Computed values

La4BiAs2P (P2/m) by r²SCAN+rVV10 -> perceptual lightness L* 63, redness (a*) 5, CIE 1976 b* coordinate -6, CIELAB chroma 8
FeGa (R-3m, #166) by r2SCAN -> perceptual lightness L* 82, redness (a*) 0.00, CIE 1976 b* coordinate 7, CIELAB chroma 7
La4Ni3Ge (Pmm2, #25) by r2SCAN -> perceptual lightness L* 78, redness (a*) 0.00, CIE 1976 b* coordinate 1, CIELAB chroma 1
CaLaIrGe2 (C2/m) by r2SCAN -> perceptual lightness L* 71, redness (a*) 1, CIE 1976 b* coordinate -2, CIELAB chroma 2
Sr3In2Al2 (Immm) by r2SCAN -> perceptual lightness L* 74, redness (a*) 0.00, CIE 1976 b* coordinate 2, CIELAB chroma 2
TiW3P4 (Pm, #6) by r2SCAN -> perceptual lightness L* 76, redness (a*) 2, CIE 1976 b* coordinate 5, CIELAB chroma 6
SrCaRh2Si2 (P4mm) by r2SCAN -> perceptual lightness L* 74, redness (a*) 1, CIE 1976 b* coordinate 15, CIELAB chroma 15
Sr2AuP2 (C2/m, #12) by r²SCAN+rVV10 -> perceptual lightness L* 67, redness (a*) -1, CIE 1976 b* coordinate -1, CIELAB chroma 1
Sc2GaP (Cmcm, #63) by r2SCAN -> perceptual lightness L* 74, redness (a*) 0.00, CIE 1976 b* coordinate 0.00, CIELAB chroma 0.00
BaAg2BS4 (I-42m) by r2SCAN -> perceptual lightness L* 39, redness (a*) 1, CIE 1976 b* coordinate -16, CIELAB chroma 16
Ba2In7Ge (P-4m2, #115) by r2SCAN -> perceptual lightness L* 81, redness (a*) 1, CIE 1976 b* coordinate -3, CIELAB chroma 4
TaNbNi (Fddd, #70) by r2SCAN -> perceptual lightness L* 81, redness (a*) 0.00, CIE 1976 b* coordinate 2, CIELAB chroma 2
La2AlSb4 (P-4m2, #115) by r²SCAN+rVV10 -> perceptual lightness L* 71, redness (a*) -2, CIE 1976 b* coordinate -6, CIELAB chroma 6
YMgInGe2 (P3m1, #156) by r2SCAN -> perceptual lightness L* 75, redness (a*) 5, CIE 1976 b* coordinate -5, CIELAB chroma 7
LaIrGe (Pnma, #62) by r2SCAN -> perceptual lightness L* 73, redness (a*) 1, CIE 1976 b* coordinate 0.00, CIELAB chroma 1
CaCoZnGa2 (P4/mmm, #123) by r2SCAN -> perceptual lightness L* 75, redness (a*) -1, CIE 1976 b* coordinate -4, CIELAB chroma 4
LaPdCu4 (P-6m2, #187) by r2SCAN -> perceptual lightness L* 77, redness (a*) 2, CIELAB chroma 3
YZrCu6 (Pmm2, #25) by r2SCAN -> perceptual lightness L* 77, redness (a*) 4, CIE 1976 b* coordinate 4, CIELAB chroma 6
BaCa3Zn4 (P4/mmm, #123) by r2SCAN -> perceptual lightness L* 83, redness (a*) -5, CIE 1976 b* coordinate 4, CIELAB chroma 6
PdPtAg2 (P6_3/mmc, #194) by r2SCAN -> perceptual lightness L* 81, redness (a*) 2, CIE 1976 b* coordinate 6, CIELAB chroma 6
SrPt2B2C (I4/mmm, #139) by r2SCAN -> perceptual lightness L* 75, redness (a*) 1, CIE 1976 b* coordinate 5, CIELAB chroma 5
Ni2RhPdSi2 (P4mm) by r2SCAN -> perceptual lightness L* 77, redness (a*) 0.00, CIE 1976 b* coordinate 2, CIELAB chroma 2
Hf4C2BiAs (P-6m2, #187) by r2SCAN -> perceptual lightness L* 80, redness (a*) -5, CIE 1976 b* coordinate 13, CIELAB chroma 14
Mg5Pt10Si16 (F-43m, #216) by r2SCAN -> perceptual lightness L* 73, redness (a*) 1, CIE 1976 b* coordinate -4, CIELAB chroma 4
CaPt4Si12 (Im-3, #204) by r2SCAN -> perceptual lightness L* 72, redness (a*) 2, CIE 1976 b* coordinate 0.00, CIELAB chroma 2
YMg2Al2 (I4/mmm, #139) by r2SCAN -> perceptual lightness L* 80, redness (a*) 5, CIE 1976 b* coordinate 3, CIELAB chroma 6
Hf3TaSb (C2/m, #12) by r2SCAN -> perceptual lightness L* 78, redness (a*) 1, CIE 1976 b* coordinate 1, CIELAB chroma 2
TiNbCAs (P-6m2, #187) by r2SCAN -> perceptual lightness L* 76, redness (a*) 3, CIE 1976 b* coordinate 0.00, CIELAB chroma 3
W2Mo5 (C2/m, #12) by r2SCAN -> perceptual lightness L* 81, redness (a*) 1, CIE 1976 b* coordinate -1, CIELAB chroma 2
YMg2ZnSn2 (Pmc2_1, #26) by r2SCAN -> perceptual lightness L* 80, redness (a*) 1, CIE 1976 b* coordinate -4, CIELAB chroma 5
AuSb3S (P2_1/m, #11) by r²SCAN+rVV10 -> perceptual lightness L* 86, redness (a*) 1, CIE 1976 b* coordinate 0.00, CIELAB chroma 1
ScAl3 (R-3m) by r2SCAN -> perceptual lightness L* 82, redness (a*) -1, CIE 1976 b* coordinate 1, CIELAB chroma 1